r2SCAN predicts that rhombohedral Zr₂Co₃Ni (R3̄m) has a volume of 14.0 Å³ per atom. LDA predicts that tetragonal Co₂HfSi₂ (I4/mmm) has a volume of 12.7 Å³ per atom.